First-principles data

[GGA-PBEsol] ordered LaGa0.8Al0.2 (P4/mmm, No. 123), (101)-oriented surface, 10.9 Å thick layer: surface energy = 1.18 J/m2
[r²SCAN] HfK2O3 (Pmc21, No. 26), (100)-oriented surface: surface energy = 0.32 J/m2